At the DFT (r2SCAN) level, CdCoHo₄ (space group F4̄3m, No. 216) shows an energy above the convex hull of 0.0 meV atom⁻¹, a total density of states (TDOS) at E_F of 0.77 per eV per atom, a band value of the electronic specific heat coefficient of 10.80 mJ/(mol K²) and a density of 9.46 g/cm^3.

According to DFT (r2SCAN), CHfNbSn (space group P6₃mc, No. 186) has an energy above the convex hull of 18 meV atom⁻¹, a cohesion energy of 6.56 eV per atom, a total density of states (TDOS) at E_F of 0.57 per eV per atom, a band value of the electronic specific heat coefficient of 5.32 mJ/(mol K²), a density of 10.14 g/cm^3 and a DFT+SOC formation energy of -0.649 eV per atom.

At the DFT (r2SCAN) level, FeIrMgRh (space group F4̄3m, No. 216) shows an energy above the convex hull of 14 meV atom⁻¹, a cohesion energy of 5.08 eV per atom, a total density of states (TDOS) at E_F of 0.36 per eV per atom, a band value of the electronic specific heat coefficient of 3.44 mJ/(mol K²), a density of 11.21 g/cm^3 and a DFT+SOC formation energy of -0.333 eV per atom.

At the DFT (r2SCAN) level, AlCCrV (space group R3m, No. 160) shows an energy above the convex hull of 91 meV atom⁻¹, a cohesion energy of 5.17 eV per atom, a total density of states (TDOS) at E_F of 0.55 per eV per atom, a band value of the electronic specific heat coefficient of 5.16 mJ/(mol K²) and a density of 5.06 g/cm^3.